Computed values

formula; symmetry; case; functional; remark; result
LaAgTe2; P-421m; -; r2SCAN+rVV10; -; "calculated smallest direct band-gap energy E_g,dir 1.27 eV; calculated band-gap energy (incl. SOC) 1.27 eV"
InCrO3; #148; -; HSE06 hybrid DFT; -; calculated smallest direct band-gap energy E_g,dir 4.00 eV
Ba2B10O17; #2; r2SCAN-optimized structure; G0W0@HSE06; -; calculated smallest direct band-gap energy E_g,dir 9.56 eV
CaMn2O3; #164; -; r2SCAN+U; -; calculated smallest direct band-gap energy E_g,dir 2.88 eV
SrAg2SnS4; I222; -; r2SCAN meta-GGA; -; "calculated smallest direct band-gap energy E_g,dir 1.20 eV; calculated band-gap energy (incl. SOC) 0.57 eV"
C9H16O5S; #4; -; r2SCAN+rVV10; -; calculated smallest direct band-gap energy E_g,dir 5.28 eV
KUO2S; #99; -; HSE06 hybrid DFT; -; calculated smallest direct band-gap energy E_g,dir 3.05 eV
In3AsS3; #8; -; HSEsol; -; "calculated smallest direct band-gap energy E_g,dir 1.26 eV; calculated band-gap energy (incl. SOC) 1.17 eV; crystallographic density D_x 4.48 g/cc; energy relative to competing phases 60 meV per atom"
Rb3Tm2PuS6; C2/m; -; r2SCAN+rVV10; 4f levels left out; calculated smallest direct band-gap energy E_g,dir 1.00 eV
LiMgAs; #129; -; HSE06 hybrid DFT; -; calculated smallest direct band-gap energy E_g,dir 2.03 eV
Cs3ScSb2; #72; -; HSE06 hybrid DFT; -; "calculated smallest direct band-gap energy E_g,dir 1.32 eV; calculated band-gap energy (incl. SOC) 1.30 eV; calculated direct band gap with SOC 1.30 eV"
C14H14Br2NbO4; #15; -; r2SCAN+rVV10; -; calculated smallest direct band-gap energy E_g,dir 1.26 eV
Ga4SiO8; #12; -; HSE06 hybrid DFT; -; "calculated smallest direct band-gap energy E_g,dir 4.62 eV; calculated band-gap energy (incl. SOC) 4.60 eV"
Ba3SrMo2O9; #164; -; HSE06 hybrid DFT; -; calculated smallest direct band-gap energy E_g,dir 1.31 eV
MnFe2(PO4)3; #15; -; HSE06 hybrid DFT; -; calculated smallest direct band-gap energy E_g,dir 2.25 eV
lithium metaborate dihydrate; #61; -; HSE06 hybrid DFT; -; "calculated smallest direct band-gap energy E_g,dir 7.56 eV; calculated band-gap energy (incl. SOC) 7.56 eV"
La2WTe6O18; P3c1; -; HSE06 hybrid DFT; -; "calculated smallest direct band-gap energy E_g,dir 3.84 eV; calculated band-gap energy (incl. SOC) 3.71 eV; calculated direct band gap with SOC 3.80 eV"
HgZnGeTe4; #82; -; HSE06 hybrid DFT; -; calculated smallest direct band-gap energy E_g,dir 0.96 eV
Li3MgScZrN4; #8; -; HSE06 hybrid DFT; -; "calculated smallest direct band-gap energy E_g,dir 2.94 eV; calculated band-gap energy (incl. SOC) 2.82 eV"
LiCu3TiS4; #215; r2SCAN-optimized structure; LC-ωPBE; -; calculated smallest direct band-gap energy E_g,dir 7.82 eV
disodium cyanamide; #12; -; HSE06 hybrid DFT; -; "calculated smallest direct band-gap energy E_g,dir 4.72 eV; calculated band-gap energy (incl. SOC) 4.52 eV"
Ca4As2S; #122; -; HSE06 hybrid DFT; -; "calculated smallest direct band-gap energy E_g,dir 2.38 eV; calculated band-gap energy (incl. SOC) 2.30 eV"
RbMnAsO; #26; -; HSE06 hybrid DFT; -; calculated smallest direct band-gap energy E_g,dir 0.67 eV
EuMg2Sb2; P-3m1; -; r2SCANh; -; calculated smallest direct band-gap energy E_g,dir 1.30 eV